Calculated properties

We ran DFT (PBEsol) on lead palladium oxide (space group Imma) and found that its cell volume V is 238.6 Å³ and its number of atoms in the cell is 16. When copper aluminum indium selenide (Cu$_{2}$AlInSe$_{4}$) (space group I$\bar{4}$) is calculated with DFT (r2SCAN), the unit-cell volume is 368.8 Å³, the number of formula units Z is 2 and the volume per atom is 23.05 Å³. When FeTeSe (space group P2$_{1}$2$_{1}$2$_{1}$) is calculated with DFT (r2SCAN), the cell volume V (12 atoms) is 269.4 Å³ and the volume per atom is 22.45 Å³. When rhombohedral lanthanum aluminum oxide is calculated with hybrid DFT (HSE06), the volume of the unit cell (hexagonal axes) is 325.2 Å³ and the number of atoms in the cell is 30. When BaBiBr (space group P4/nmm) is calculated with DFT (r2SCAN), the cell volume V is 215.0 Å³ and the number of atoms in the cell is 6. We ran DFT (r2SCAN) on zirconium rhodium germanide (ZrRhGe) (space group Pnma) and found that its conventional cell volume (12 atoms) is 200.5 Å³ and its volume per atom is 16.71 Å³. When Rh$_{2}$GeS$_{5}$ (space group Pnnm) is calculated with r2SCAN+rVV10, the conventional cell volume is 570.2 Å³ and the number of formula units Z is 4. We ran Stillinger-Weber (force field) on Zn$_{5}$S$_{3}$Se$_{2}$ (space group R3m) and found that its volume of the unit cell (hexagonal axes) is 632.8 Å³, its number of formula units Z is 3 and its volume per atom is 21.09 Å³. When rock-salt hafnium(III) nitride (space group Fm$\bar{3}$m) is calculated with PET-OMat-S (machine-learned potential), the unit cell volume is 93.20 Å³, the number of atoms in the cell is 8 and the volume per atom is 11.65 Å³. When InGaAsP (space group Cc) is calculated with SCAN+rVV10, the unit cell volume is 380.5 Å³ and the number of formula units Z is 4. When tetragonal KBiTi$_{2}$O$_{6}$ (space group P4mm) is calculated with DFT (r2SCAN), the unit cell volume (Z = 1) is 118.7 Å³. We ran DFT (r2SCAN) on Ti$_{2}$N$_{2}$O (space group Cmc2$_{1}$) and found that its volume of the unit cell (20 atoms) is 327.1 Å³ and its volume per atom is 16.36 Å³. We ran MACE-MPA-0 (machine-learned potential) on Ag2ZnSiS2Se2 (space group C2) and found that its unit cell volume (16 atoms) is 371.3 Å³. We ran hybrid DFT (HSE06) on D019 Mn$_{3}$Sn and found that its volume of the conventional unit cell (8 atoms) is 147.1 Å³. When germanium oxide (space group I4$_{1}$/amd) is calculated with PBE+D3(BJ), the unit cell volume (12 atoms) is 130.1 Å³. We ran r2SCAN0 on rubidium lithium aluminum fluoride (Rb$_{2}$LiAlF$_{6}$) (space group P$\bar{3}$m1) and found that its cell volume V (10 atoms) is 143.6 Å³ and its volume per atom is 14.36 Å³. When the Ca-Ru-Zn compound Ca$_{2}$Ru$_{2}$Zn$_{15}$ (space group R$\bar{3}$m) is calculated with DFT (r2SCAN), the volume of the unit cell (hexagonal axes) is 888.6 Å³ and the number of formula units Z is 3. When ThHO (space group F$\bar{4}$3m) is calculated with r2SCAN+rVV10, the volume of the unit cell is 171.1 Å³, the number of formula units Z is 4 and the volume per atom is 14.26 Å³. When ScSi2NbO8 (space group I-4m2) is calculated with MACE-MPA-0+D3(BJ) (machine-learned potential), the unit cell volume is 255.8 Å³ and the number of formula units Z is 2. When Hg$_{4}$SSe$_{3}$ (space group Pm) is calculated with PET-MAD-S 1.6+D3(BJ) (machine-learned potential), the unit cell volume is 226.9 Å³ and the number of formula units Z is 1. We ran DFT (PBEsol) on ferberite (ferrous tungstate) and found that its cell volume V (12 atoms) is 129.6 Å³. When the Nb-Os-Rh compound NbOsRh$_{2}$ (space group C2/m) is calculated with hybrid DFT (HSE06), the unit-cell volume is 114.8 Å³ and the number of atoms in the cell is 8. When Rb2KBiF6 (space group Fm-3m) is calculated with PET-OMat-S (machine-learned potential), the volume of the unit cell (Z = 4) is 897.7 Å³. We ran WC on TaPtSi (space group F-43m) and found that its volume of the unit cell is 211.8 Å³ and its number of atoms in the cell is 12.